GaTi3N2 [P63/mmc], dilute Rh solute; r2SCAN meta-GGA (remark: it replaces Ga); enthalpy of solution at saturation 0.81 eV; ΔV -0.1 Å³ per solute atom
cubic V3TiN4 [Pm-3m, #221], isolated Co solute atom; r2SCAN meta-GGA (remark: it replaces V); enthalpy of solution at saturation 1.00 eV; ΔV -1.1 Å³ per solute atom; impurity moment μ_imp 2.1 μB
hexagonal Ru7W [P-6m2, #187], isolated Al solute atom; r2SCAN meta-GGA (remark: it replaces Ru); enthalpy of solution at saturation 1.06 eV; ΔV 0.7 Å³ per solute atom
C49 TiSi2 [Cmcm], dilute Au solute; r2SCAN meta-GGA (remark: it replaces Si); enthalpy of solution at saturation 0.20 eV; ΔV 5.3 Å³ per solute atom
zeta-Fe2N-type tungsten semicarbide, isolated Si solute atom; r2SCAN meta-GGA (remark: it replaces W); enthalpy of solution at saturation 2.66 eV; ΔV -2.5 Å³ per solute atom
Y8Si11 [Imm2], dilute As solute; r2SCAN meta-GGA (remark: it replaces Si); enthalpy of solution at saturation 1.12 eV; ΔV 5.3 Å³ per solute atom
tetragonal ordered Sn0.75Ge0.25 [P-4m2, #115], isolated As solute atom; r2SCAN meta-GGA (remark: it replaces Sn); enthalpy of solution at saturation 0.30 eV; ΔV -4.6 Å³ per solute atom
cubic Hf2C [Fd-3m, #227], isolated Si solute atom; r2SCAN meta-GGA (remark: it replaces C); enthalpy of solution at saturation 2.90 eV; ΔV 12.4 Å³ per solute atom
hexagonal GaZr3C2 [P63/mmc, #194], isolated Fe solute atom; r2SCAN meta-GGA (remark: it replaces Ga); enthalpy of solution at saturation 1.57 eV; ΔV -1.9 Å³ per solute atom; impurity moment μ_imp 3.0 μB
Ti2AlN [P63/mmc], dilute Nb solute; r2SCAN meta-GGA (remark: it replaces Ti); enthalpy of solution at saturation 0.44 eV; ΔV 1.7 Å³ per solute atom
Sr2RhO4 [I41/acd], dilute Al solute; r2SCAN meta-GGA (remark: it replaces Rh); enthalpy of solution at saturation 0.22 eV; ΔV -7.9 Å³ per solute atom
tetragonal SnZrTe [P4/nmm, #129], isolated Al solute atom; r2SCAN meta-GGA (remark: it replaces Sn); enthalpy of solution at saturation -0.11 eV; ΔV -8.6 Å³ per solute atom
tetragonal titanium trialuminide [I4/mmm, #139], isolated As solute atom; r2SCAN meta-GGA (remark: it replaces Al); enthalpy of solution at saturation 0.87 eV; ΔV -1.2 Å³ per solute atom